Computed values

compound & symmetry & functional & result \\
\hline
Nb2PtCu & I4/mmm, #139 & HSE06 & lowest optical phonon at the zone centre (negative if imaginary) 116.3 cm⁻¹ \\
Cs2S5O16 & P21 & r2SCAN & elastic constant (C11) 21.1 GPa; elastic constant (C12) 11.6 GPa; elastic constant (C13) 10.3 GPa; elastic constant (C22) 17.7 GPa; elastic constant (C23) 8.1 GPa; elastic constant (C33) 24.8 GPa \\